Simulation summary

We ran r2SCAN shifted to the HSE06 gap on brannerite-type V2MgO6 (C2/m) and found that its direct absorption onset at α = 1 μm⁻¹ is 4.17 eV, its theoretical absorption edge offset above E_g is 0.02 eV, its direct absorption onset at α = 10 μm⁻¹ is 4.38 eV, its α_direct at λ = 589 nm is 0.00 per μm and its photovoltaic efficiency limit of a 0.5 μm film from direct optical transitions is 0.0 %.
We ran r2SCAN+U shifted to the HSE06 gap on orthorhombic FeSn2F11 (iron tin fluoride) (Ibam) and found that its direct absorption onset at α = 1 μm⁻¹ is 4.70 eV, its theoretical absorption edge offset above E_g is 0.04 eV, its direct absorption onset at α = 10 μm⁻¹ is 5.51 eV, its α_direct at λ = 589 nm is 0.00 per μm and its photovoltaic efficiency limit of a 0.5 μm film from direct optical transitions is 0.0 %.
When monoclinic CuSO4 (P21/m) is calculated with r2SCAN+rVV10 shifted to the HSE06 gap, the direct absorption onset at α = 1 μm⁻¹ is 3.96 eV, the theoretical absorption edge offset above E_g is 0.02 eV, the direct absorption onset at α = 10 μm⁻¹ is 3.97 eV, the α_direct at λ = 589 nm is 0.00 per μm and the photovoltaic efficiency limit of a 0.5 μm film from direct optical transitions is 0.0 %.
We ran r2SCAN shifted to the HSE06 gap on tetragonal CsK2FeH6 (cesium potassium iron hydride) (I4/mmm) and found that its direct absorption onset at α = 1 μm⁻¹ is 4.34 eV, its theoretical absorption edge offset above E_g is 1.26 eV, its direct absorption onset at α = 10 μm⁻¹ is 5.16 eV, its α_direct at λ = 589 nm is 0.00 per μm and its photovoltaic efficiency limit of a 0.5 μm film from direct optical transitions is 0.1 %.
When triclinic C9H12CuN2O7 (P-1) is calculated with r2SCAN+rVV10 shifted to the HSE06 gap, the direct absorption onset at α = 1 μm⁻¹ is 4.23 eV, the theoretical absorption edge offset above E_g is 0.03 eV, the direct absorption onset at α = 10 μm⁻¹ is 5.69 eV, the α_direct at λ = 589 nm is 0.00 per μm and the photovoltaic efficiency limit of a 0.5 μm film from direct optical transitions is 0.0 %.
We ran r2SCAN shifted to the HSE06 gap on monoclinic NaZnSO4F (C2/c) and found that its direct absorption onset at α = 1 μm⁻¹ is 7.77 eV, its theoretical absorption edge offset above E_g is 1.11 eV, its direct absorption onset at α = 10 μm⁻¹ is 8.60 eV, its α_direct at λ = 589 nm is 0.00 per μm and its photovoltaic efficiency limit of a 0.5 μm film from direct optical transitions is 0.0 %.
We ran r2SCAN+rVV10 shifted to the HSE06 gap on monoclinic KAgLa2Br8 (potassium silver lanthanum bromide) (P2/m) and found that its direct absorption onset at α = 1 μm⁻¹ is 4.13 eV, its theoretical absorption edge offset above E_g is 0.33 eV, its direct absorption onset at α = 10 μm⁻¹ is 5.11 eV, its α_direct at λ = 589 nm is 0.00 per μm and its photovoltaic efficiency limit of a 0.5 μm film from direct optical transitions is 0.0 %.
We ran r2SCAN shifted to the HSE06 gap on yttrium francisite (YCu3O8Se2Cl) and found that its direct absorption onset at α = 1 μm⁻¹ is 3.75 eV, its theoretical absorption edge offset above E_g is 0.38 eV, its direct absorption onset at α = 10 μm⁻¹ is 3.89 eV, its α_direct at λ = 589 nm is 0.00 per μm and its photovoltaic efficiency limit of a 0.5 μm film from direct optical transitions is 0.6 %.
We ran r2SCAN shifted to the HSE06 gap on tetragonal RbK2PdF5 (rubidium potassium palladium fluoride) (P4/mbm) and found that its direct absorption onset at α = 1 μm⁻¹ is 5.27 eV, its theoretical absorption edge offset above E_g is 0.57 eV, its direct absorption onset at α = 10 μm⁻¹ is 7.50 eV, its α_direct at λ = 589 nm is 0.00 per μm and its photovoltaic efficiency limit of a 0.5 μm film from direct optical transitions is 0.0 %.
We ran r2SCAN shifted to the HSE06 gap on trigonal MgSiF6 (P-31c) and found that its direct absorption onset at α = 1 μm⁻¹ is 10.68 eV, its theoretical absorption edge offset above E_g is 0.35 eV, its direct absorption onset at α = 10 μm⁻¹ is 11.14 eV, its α_direct at λ = 589 nm is 0.00 per μm and its photovoltaic efficiency limit of a 0.5 μm film from direct optical transitions is 0.0 %.
We ran r2SCAN+U shifted to the HSE06 gap on triclinic Li4Co3MnO8 (lithium cobalt manganese oxide) (P-1) and found that its direct absorption onset at α = 1 μm⁻¹ is 3.01 eV, its theoretical absorption edge offset above E_g is 0.19 eV, its direct absorption onset at α = 10 μm⁻¹ is 4.64 eV, its α_direct at λ = 589 nm is 0.00 per μm and its photovoltaic efficiency limit of a 0.5 μm film from direct optical transitions is 3.9 %.
We ran r2SCAN shifted to the HSE06 gap with spin–orbit coupling on rhombohedral BiInO3 (bismuth indium oxide) (R3c) and found that its direct absorption onset at α = 1 μm⁻¹ is 3.99 eV, its theoretical absorption edge offset above E_g is 0.16 eV, its direct absorption onset at α = 10 μm⁻¹ is 3.99 eV, its α_direct at λ = 589 nm is 0.00 per μm and its photovoltaic efficiency limit of a 0.5 μm film from direct optical transitions is 0.0 %.
We ran r2SCAN shifted to the HSE06 gap on monoclinic SrMgBe2F8 (strontium magnesium beryllium fluoride) (C2/m) and found that its direct absorption onset at α = 1 μm⁻¹ is 9.84 eV, its theoretical absorption edge offset above E_g is 0.63 eV, its direct absorption onset at α = 10 μm⁻¹ is 10.50 eV, its α_direct at λ = 589 nm is 0.00 per μm and its photovoltaic efficiency limit of a 0.5 μm film from direct optical transitions is 0.0 %.
We ran r2SCAN+U shifted to the HSE06 gap on monoclinic Sr2CoCO3F5 (P21/c) and found that its direct absorption onset at α = 1 μm⁻¹ is 4.66 eV, its theoretical absorption edge offset above E_g is 0.04 eV, its direct absorption onset at α = 10 μm⁻¹ is 4.73 eV, its α_direct at λ = 589 nm is 0.00 per μm and its photovoltaic efficiency limit of a 0.5 μm film from direct optical transitions is 0.0 %.
When C10H12Cl4MnN2 (P-1) is calculated with r2SCAN+rVV10 shifted to the HSE06 gap, the direct absorption onset at α = 1 μm⁻¹ is 3.71 eV, the theoretical absorption edge offset above E_g is 0.10 eV, the direct absorption onset at α = 10 μm⁻¹ is 5.29 eV, the α_direct at λ = 589 nm is 0.00 per μm and the photovoltaic efficiency limit of a 0.5 μm film from direct optical transitions is 0.5 %.
When orthorhombic BaCr2O4 (barium chromium oxide) (Pmmn) is calculated with r2SCAN+U shifted to the HSE06 gap, the direct absorption onset at α = 1 μm⁻¹ is 4.36 eV, the theoretical absorption edge offset above E_g is 0.55 eV, the direct absorption onset at α = 10 μm⁻¹ is 4.91 eV, the α_direct at λ = 589 nm is 0.00 per μm and the photovoltaic efficiency limit of a 0.5 μm film from direct optical transitions is 0.0 %.
When triclinic LuNaP2S6 (P-1) is calculated with r2SCAN shifted to the HSE06 gap, the direct absorption onset at α = 1 μm⁻¹ is 3.80 eV, the theoretical absorption edge offset above E_g is 0.23 eV, the direct absorption onset at α = 10 μm⁻¹ is 4.23 eV, the α_direct at λ = 589 nm is 0.00 per μm and the photovoltaic efficiency limit of a 0.5 μm film from direct optical transitions is 0.4 %.
When Zn3GeF8 (Cm) is calculated with r2SCAN shifted to the HSE06 gap, the direct absorption onset at α = 1 μm⁻¹ is 6.15 eV, the theoretical absorption edge offset above E_g is 0.62 eV, the direct absorption onset at α = 10 μm⁻¹ is 6.22 eV, the α_direct at λ = 589 nm is 0.00 per μm and the photovoltaic efficiency limit of a 0.5 μm film from direct optical transitions is 0.0 %.
We ran r2SCAN+rVV10 shifted to the HSE06 gap on monoclinic K3Er2YSe6 (potassium erbium yttrium selenide) (C2/m) (remark: 4f levels left out) and found that its direct absorption onset at α = 1 μm⁻¹ is 3.63 eV, its theoretical absorption edge offset above E_g is 0.88 eV, its direct absorption onset at α = 10 μm⁻¹ is 3.71 eV, its α_direct at λ = 589 nm is 0.00 per μm and its photovoltaic efficiency limit of a 0.5 μm film from direct optical transitions is 0.6 %.
We ran r2SCAN+rVV10 shifted to the HSE06 gap on orthorhombic Sr3PbS4 (strontium lead sulfide) (Pmmm) and found that its direct absorption onset at α = 1 μm⁻¹ is 2.98 eV, its theoretical absorption edge offset above E_g is 0.18 eV, its direct absorption onset at α = 10 μm⁻¹ is 3.02 eV, its α_direct at λ = 589 nm is 0.00 per μm and its photovoltaic efficiency limit of a 0.5 μm film from direct optical transitions is 4.6 %.
When K3YbV2O8 (P-3m1) is calculated with r2SCAN shifted to the HSE06 gap, the direct absorption onset at α = 1 μm⁻¹ is 4.85 eV, the theoretical absorption edge offset above E_g is 0.04 eV, the direct absorption onset at α = 10 μm⁻¹ is 5.22 eV, the α_direct at λ = 589 nm is 0.00 per μm and the photovoltaic efficiency limit of a 0.5 μm film from direct optical transitions is 0.0 %.
We ran r2SCAN shifted to the HSE06 gap on monoclinic CmIO5 (C2/c) and found that its direct absorption onset at α = 1 μm⁻¹ is 3.01 eV, its theoretical absorption edge offset above E_g is 0.16 eV, its direct absorption onset at α = 10 μm⁻¹ is 3.53 eV, its α_direct at λ = 589 nm is 0.00 per μm and its photovoltaic efficiency limit of a 0.5 μm film from direct optical transitions is 4.3 %.
When monoclinic C12H20O2 (P21) is calculated with r2SCAN+rVV10 shifted to the HSE06 gap, the direct absorption onset at α = 1 μm⁻¹ is 5.79 eV, the theoretical absorption edge offset above E_g is 0.01 eV, the direct absorption onset at α = 10 μm⁻¹ is 5.91 eV, the α_direct at λ = 589 nm is 0.00 per μm and the photovoltaic efficiency limit of a 0.5 μm film from direct optical transitions is 0.0 %.
When monoclinic C12H10MnN4O10 (C2/c) is calculated with r2SCAN+rVV10 shifted to the HSE06 gap, the direct absorption onset at α = 1 μm⁻¹ is 3.14 eV, the theoretical absorption edge offset above E_g is 0.29 eV, the direct absorption onset at α = 10 μm⁻¹ is 4.54 eV, the α_direct at λ = 589 nm is 0.00 per μm and the photovoltaic efficiency limit of a 0.5 μm film from direct optical transitions is 2.3 %.